First-principles data

We ran LDA on BaLaTi₂S₅ (barium lanthanum titanium sulfide) (#123) and found that its density of electronic states g(E) within roughly 0.2 eV on either side of the Fermi level is 0.451 states/eV per atom.
We ran r²SCAN on Y₃RuN (yttrium ruthenium nitride) (#63) (remark: metallic, and in good metals electrons carry most of the heat) and found that its B/G ratio is 2.47, its v_l is 4.98 km s⁻¹, its transverse sound velocity is 2.55 km s⁻¹, its average speed of sound is 2.86 km s⁻¹, its Θ_D is 313 K and its theoretical minimum κ_L is 0.76 W/m·K.
We ran r²SCAN on intermetallic Cu₃Bi (#221) and found that its volume-normalized absorption cross section of a small nanosphere in water (400–700 nm) is 14 μm²/μm³ and its volume-normalized absorption cross section of a small nanosphere in water (700–1350 nm) is 5.4 μm²/μm³.
When Sr₂BiMgO₆ (strontium bismuth magnesium oxide) (#14) is calculated with r²SCAN, the electronic density of states at the Fermi level N(E_F) is 0.59 per eV per atom.
When intermetallic Ca₄PtAg₃ (#123) is calculated with r²SCAN, the real dielectric function ε_1(633 nm) is -12 and the absorptive part ε_2 of the complex permittivity for 633 nm light is 9.9.
When Na₂CeUCl₈ (sodium cerium uranium chloride) (#10) is calculated with r²SCAN+U, the ⟨V_Bader⟩(Na) is 9.6 Å^3, the ⟨V_Bader⟩(Ce) is 20.4 Å^3, the ⟨V_Bader⟩(U) is 22.1 Å^3 and the ⟨V_Bader⟩(Cl) is 36.4 Å^3.
When Mg₂AlTi₃S₈ (magnesium aluminum titanium sulfide) (#166) is calculated with r²SCAN, the ΔH_f is -1.52 eV atom⁻¹.
We ran r²SCAN on Sc3AuGa3 (Imm2) and found that its rigidity modulus is 51.3 GPa, its elastic modulus is 129 GPa, its Poisson's ratio ν is 0.26, its ρ_calc is 6.76 g/cm3, its hydrostatic bulk modulus is 86.2 GPa and its universal elastic anisotropy index is 0.88.
We ran r²SCAN on Cd6SnS3Se4 (Cm) (+2% biaxial strain in the (001) plane) and found that its a-axis lattice constant is 17.67 angstrom, its unit-cell edge length b is 4.076 angstrom, its cell length c is 9.657 angstrom, its ρ_calc is 6.236 g/cm3, its mean nearest-neighbour (NN) spacing is 2.784 angstrom and its shortest center-to-vertex distance in the Se coordination polyhedron is 2.783 angstrom.
When La₅As₄P (#71) is calculated with r²SCAN+rVV10, the incompressibility is 73 GPa.
We ran HSE on RbLi3Ta4O12 (Im-3) and found that its calculated lowest direct bandgap is 4.51 eV, its calculated band gap in the presence of spin-orbit coupling is 4.33 eV and its calculated direct gap E_g,dir with spin-orbit coupling included is 4.33 eV.
We ran r²SCAN+rVV10 on C₁₈H₂₈N₂O₂ (#2) and found that its C24 is 2.6 GPa, its C25 is 3.7 GPa, its C26 is 4.3 GPa, its C34 is 2.8 GPa, its C35 is 1.9 GPa and its C36 is 1.5 GPa.
When a niobium dopant on a titanium site in Mg₂Ti₃O₈ (magnesium titanium oxide) (#186) is calculated with DD-RSH-CAM (remark: further charges may be stable), the (0/+) charge transition level above the VBM is 4.40 eV.
We ran r²SCAN+rVV10 on Sn₆As₂TeS₃ (#12) and found that its L* is 80, its a* coordinate in CIELAB color space is 1, its CIE b* is 1 and its CIELAB chroma C* is 1.
When intermetallic Hf₂In₅ (#127) is calculated with r²SCAN (remark: metallic, and in good metals electrons carry most of the heat), the electronic thermal conductivity from the Wiedemann–Franz law at 300 K is 24 W/m·K, the B/G ratio is 1.61, the v_l is 3.97 km s⁻¹, the transverse sound velocity is 2.32 km s⁻¹, the average speed of sound is 2.57 km s⁻¹, the Θ_D is 268 K and the theoretical minimum κ_L is 0.59 W/m·K.
We ran r²SCAN+rVV10 on BaTa2S6 (C2/m) and found that its average volume per atom is 26.5 Å³ per atom.